Compound  Symmetry  Theory  r2SCAN Sommerfeld coefficient [mJ/(mol K²)]
PmAl3  P63/mmc, No. 194  r2SCAN with the coupling to phonons  4.10
ZrIn3  I4/mmm, No. 139  r2SCAN with the coupling to phonons  3.72